Simulation summary

Compound, Symmetry, Method, Result
diamond cubic Si, Fd-3m, GFN1-xTB (tight binding), unit cell volume 175.9 Å³; number of atoms in the cell 8
TlCu₃S₂, "C2/m, no. 12", DFT-HSE06, volume of the conventional unit cell 445.3 Å³; number of atoms in the cell 24
HZO, "I4₁/a, no. 88", MACE-MPA-0 (machine-learned potential), unit cell volume (24 atoms) 277.0 Å³
Pb4Zn4S7Se, P3m1, MACE-MPA-0 (machine-learned potential), unit cell volume 440.8 Å³; number of atoms in the cell 16